{"formula": "La3ScMg", "sg": "C2/m, monoclinic", "xc": "r²SCAN", "smallest lanthanum–lanthanum separation d_min [angstrom]": 3.38, "nearest-neighbour bond length d(Sc–Mg) [angstrom]": 3.38, "smallest scandium–scandium separation d_min [angstrom]": 3.38, "nearest-neighbour bond length d(La–Sc) [angstrom]": 3.45}
{"formula": "silver permanganate (AgMnO4)", "sg": "P21/c, monoclinic", "case": "point defect Cd(Ag)", "xc": "r2SCAN with HSE06 band edges", "remark": "further charges may be stable", "unpaired electron number in the q = +1 state": 0.00, "unpaired electron number in the q = 0 state": 1}